At the r2SCAN meta-GGA level, TbNiSn in Pnma shows an avg. Bader charge (Tb) of 1.51 e, an avg. Bader charge (Ni) of -0.82 e and an avg. Bader charge (Sn) of -0.68 e.